DFT results

compound; symmetry; functional; E above hull [meV/atom]; crystal binding energy relative to isolated atoms [eV per atom]; electronic density of states at the Fermi level N(EF) [per eV per atom]; bare linear specific-heat coefficient γb [mJ/(mol K²)]; volumetric mass density [g/cc]; ΔHf (incl. SOC) [eV per atom]
trigonal Mg6PtAg2; P-3m1, trigonal; DFT (r2SCAN); 77; 2.71; 0.30; 6.39; 5.52; -0.289
orthorhombic Sn3As; Pmm2, orthorhombic; r2SCAN+rVV10; 84; 3.33; 0.39; 3.68; 6.77; 0.036